Calculated properties

DFT-HSE06 gives the H-H pair (Hᵢ–Hᵢ) in ordered Hf₀.₅Zr₀.₅O₂ in #7 (an ordered alloy) a defect magnetic moment μ in the q = +2 state of 0 Bohr magnetons, a defect magnetic moment μ in the q = 0 state of 0 Bohr magnetons and a defect magnetic moment μ in the q = -2 state of 0 Bohr magnetons.

DFT-HSE06 predicts that the vacancy-Ge pair (v_Al–Ge_Al) in corundum (alumina) (remark: Ge_Al–v_Al(-4) may not be converged; Ge_Al–v_Al can rearrange into a lower defect) has a defect magnetic moment μ in the q = -4 state of 0 Bohr magnetons.

DFT-HSE06 gives the Ga-Be pair (Ga_As–Be_Ga) in ZB gallium arsenide (remark: another spin is within 0.1 eV) a defect magnetic moment μ in the q = +1 state of 0 Bohr magnetons.

DFT-HSE06 gives the vacancy-Sn pair (v_Ga–Sn_Ga) in wurtzite gallium nitride in #186 a defect magnetic moment μ in the q = 0 state of 2 Bohr magnetons, a defect magnetic moment μ in the q = -1 state of 1 Bohr magnetons and a defect magnetic moment μ in the q = -2 state of 0 Bohr magnetons.

DFT-HSE06 gives S on O's site next to interstitial O in beta-Ga2O3 in C2/m a defect magnetic moment μ in the q = 0 state of 0 Bohr magnetons and a defect magnetic moment μ in the q = -2 state of 0 Bohr magnetons.

DFT-HSE06 predicts that the Si-C pair (Si_C–C_Si) in 4H-silicon carbide has a defect magnetic moment μ in the q = +1 state of 1 Bohr magnetons and a defect magnetic moment μ in the q = 0 state of 0 Bohr magnetons.

DFT-HSE06 predicts that the Sr-In pair (Sr_Hf–In_Hf) in baddeleyite-type hafnium oxide (remark: the host may rearrange around In_Hf–Sr_Hf(-1)) has a defect magnetic moment μ in the q = -1 state of 0 Bohr magnetons.